First-principles data

Compound, Space group, Method, Mean Li half-cell voltage on discharge to 0.05 V [V], Specific capacity for lithium down to 0.05 V [mAh/g], Volume expansion on discharge to 0.05 V vs. Li metal [%]
TiWP2, "P-3m1, no. 164", r²SCAN, 0.63, 445, 123